r2SCAN gives tetragonal Rb3MgH5 (space group #140) a magnetic moment of 0.00 Bohr magnetons per atom.

r2SCAN gives NaBeAsO4 (space group Pc) a ΔEf of -2.08 eV/atom.

PBEsol predicts that cubic TiW7 (space group #229) has a mean free path of electrons at room temperature of 23.82 nm.

r2SCAN+rVV10 gives orthorhombic SrAu2GeSe4 (space group #23) an atomic volume of 26.4 Å3/atom.